crystal & space group & case & functional & H interstitial migration energy E$_m$ (machine learning interatomic potential) [eV] & ML-potential 3D percolation barrier for interstitial H migration [eV] \\
\hline
C15 LaMg$_2$ & Fd$\bar{3}$m & ion: H, by: interstitial & the learned potential PET-MAD (on structures that it relaxed and DFT didn't) & 0.18 & 0.18 \\